Simulation summary

| Crystal | Space group | System | Functional | (+/0) CTL above the VBM [eV] | (+/0) CTL below the CBM [eV] |
|---|---|---|---|---|---|
| SnAlSbO<sub>6</sub> | No. 163 | F on the O site (F<sub>O</sub>) | HSE06 hybrid DFT | 3.53 | 0.03 |